Calculated properties

Task: estimate the PET-OMAD-S (machine-learned potential) result for Cd5STe4 [I4/mmm].
Answer: unit cell volume 514.4 Å³ and number of atoms in the cell 20

Q: What does r2SCAN+rVV10 give for rhombohedral YH<sub>2</sub>Br [#166]?
A: The unit cell volume (hexagonal axes, Z = 6) is 374.2 Å³ and the volume per atom is 15.59 Å³.

Q: What does r2SCAN+rVV10 give for tetragonal Ti<sub>3</sub>O<sub>4</sub>F<sub>2</sub> [#123]?
A: The volume of the unit cell is 94.41 Å³ and the number of atoms in the cell is 9.

Q: What does r²SCAN give for monoclinic LuSbO<sub>4</sub> [#14]?
A: The unit cell volume is 291.4 Å³ and the number of atoms in the cell is 24.

Task: estimate the rev-vdW-DF2 result for B2 IrAl [Pm-3m].
Answer: unit-cell volume 27.25 Å³ and number of formula units Z 1

Task: estimate the r²SCAN result for orthorhombic Ca<sub>4</sub>Si<sub>3</sub>O<sub>9</sub>(OH)<sub>2</sub> [#40].
Answer: unit-cell volume (160 atoms) 1933 Å³

Task: estimate the PBEsol result for rhombohedral ordered K<sub>0.5</sub>Na<sub>0.5</sub>NbO<sub>3</sub> [#160].
Answer: cell volume (hexagonal axes, 30 atoms) 378.3 Å³

Task: estimate the MACE-MPA-0 (machine-learned potential) result for hexagonal SrCdSn [#186].
Answer: volume of the conventional unit cell (Z = 2) 175.3 Å³

Q: What does HSE06 give for Ta3MoCo2 [Fmm2]?
A: The unit cell volume is 356.0 Å³, the number of atoms in the cell is 24 and the volume per atom is 14.83 Å³.

Task: estimate the PET-OMat-S+D3(BJ) (machine-learned potential) result for orthorhombic SiP<sub>2</sub> [#55].
Answer: volume of the conventional unit cell (24 atoms) 458.8 Å³

Task: estimate the rigid-ion Morse (force field) result for tetragonal TiSiO<sub>4</sub> [#82].
Answer: unit cell volume 240.2 Å³ and number of formula units Z 2

Task: estimate the r²SCAN result for tetragonal Lu<sub>2</sub>FeAl<sub>4</sub>Ge<sub>2</sub> [#139].
Answer: unit cell volume 319.9 Å³, number of formula units Z 2 and volume per atom 17.77 Å³